First-principles data

PBEsol gives cubic LiMgPtGe (lithium magnesium platinum germanide) (F-43m) a unit-cell volume (Z = 4) of 236.6 Å³.
PBEsol gives orthorhombic HfNiGe (hafnium nickel germanide) (Pnma) a unit-cell volume of 178.8 Å³, a number of formula units Z of 4 and a volume per atom of 14.90 Å³.